Task: estimate the DFT-PBEsol result for SnCu<sub>3</sub> (P6<sub>3</sub>/mmc).
Answer: reflectivity at 589 nm 64.28 %, refractive index at 589 nm 2.827, optical constant k at λ = 589 nm 4.125, refractive index at 193 nm 1.144 and optical constant k at λ = 193 nm 2.166

Task: estimate the DFT-r2SCAN result for CrLiRbO<sub>4</sub> (P6<sub>3</sub>).
Answer: energy above the convex hull 0.0 meV atom⁻¹, cohesion energy 4.61 eV atom⁻¹ and crystallographic density D<sub>x</sub> 3.02 g/cm3

Q: What does DFT-r2SCAN give for Sr<sub>3</sub>BO<sub>3</sub>As (P6<sub>3</sub>/mmc)?
A: The vibrational Helmholtz free energy at 50 K is 64 meV atom⁻¹, the vibrational Helmholtz free energy at 100 K is 61 meV atom⁻¹, the vibrational Helmholtz free energy at 200 K is 46 meV atom⁻¹, the vibrational Helmholtz free energy at 298 K is 23 meV atom⁻¹, the vibrational Helmholtz free energy at 600 K is -86 meV atom⁻¹ and the vibrational Helmholtz free energy at 1000 K is -284 meV atom⁻¹.

Task: estimate the PET-MAD-S 1.6 (machine-learned potential) result for Ga<sub>3</sub>In<sub>2</sub>As<sub>4</sub>Sb (I-4m2).
Answer: second-order elastic constant C<sub>44</sub> 38.07 GPa, Hill-averaged Poisson ratio 0.271, empirical-model Hv 4.614 GPa, aggregate compressional wave velocity V<sub>P</sub> 4.218 km s⁻¹, polycrystalline transverse sound velocity 2.365 km s⁻¹ and θ<sub>D</sub>^el 264.0 K